Simulation summary

[PBEsol] CaNiCl6 (space group R-3, #148): single-crystal elastic constant C33 = 57.61 GPa, single-crystal elastic constant C44 = 16.32 GPa, aggregate compressional wave velocity V_P = 4.046 km/s, transverse sound velocity v_t of the polycrystalline aggregate = 2.015 km/s, Debye temperature (elastic) = 240.1 K
[r2SCAN+U] CrVF6 (space group R-3, #148): electron effective mass for density of states calculations = 25 m0, effective density of states for electrons at T = 300 K = 3.1e+21 per cm³, energy separation to the next conduction band of the same spin = 0.66 eV, energy separation to the opposite-spin conduction band minimum = 1.09 eV, hole effective mass = 17 m0, m_h* (DOS) = 22 m0
[r²SCAN] Mn5Si3-type Ti5Si3: temperature derivative of thermal pressure in the a direction at 300 K = 2.7 MPa/K, thermal pressure slope ∂P_th/∂T along b at 300 K = 2.7 MPa/K, c-axis thermal pressure coefficient at 300 K = 4.3 MPa/K
[r²SCAN] Rh4GaGe3 (space group R3, #146): unscreened intraband plasma energy = 2.94 eV, lowest plasmon energy = 19.18 eV, α_s (opaque sample) = 52 %, T_vis of a 10 nm film = 18 %, hyperbolic window width = 0.00 eV, interband ε_2 averaged over 800–2500 nm = 19
[PET-OMat-S (machine-learned potential)] Zr3TiCo4Ge4 (space group Pm): transverse sound velocity v_t of the polycrystalline aggregate = 3.140 km/s, Debye temperature (elastic) = 421.0 K
[r²SCAN] Zr2OsPtSb2 (space group I-42d, #122): electron effective mass for density of states calculations = 2.0 m0, effective density of states for electrons at T = 300 K = 7.2e+19 per cm³, splitting between the lowest and second-lowest conduction bands = 0.00 eV, hole effective mass = 1.2 m0, m_h* (DOS) = 3.3 m0, hole effective density of states (Nv) at 300 K = 1.5e+20 per cm³
[r2SCAN+U] Cu2GaCrO4 (space group P-3m1, #164) (remark: without LO-TO splitting): top zone-centre optical mode = 758 cm^-1
[r²SCAN] KPuO2(CO3) (space group P6_3/mmc, #194): elastic stiffness C11 = 138 GPa, elastic stiffness C12 = 49.3 GPa, elastic stiffness C13 = 14.8 GPa, elastic stiffness C33 = 30.4 GPa, elastic stiffness C44 = 21.6 GPa
[r2SCAN+D3(BJ)] MgVF6 (space group C2/m, #12): maximum local spin moment = 0.839 μ_B
[r2SCAN+rVV10] Y2RhTe (space group R3m, #160): reflectance dip wavelength = 570 nm, R at the reflectance dip = 36 %
[r²SCAN] Hf6N (space group P-31c, #163): DOS at E_F = 0.65 per eV per atom
[r2SCAN+rVV10 with HSE06 band edges] AlGaAs2(112) (P-4m2) [zincblende (110)]/TiO2(112) (I4_1/amd) interface: valence band step from TiO2 to AlGaAs2 = 3.27 eV, conduction band step from TiO2 to AlGaAs2 = 1.43 eV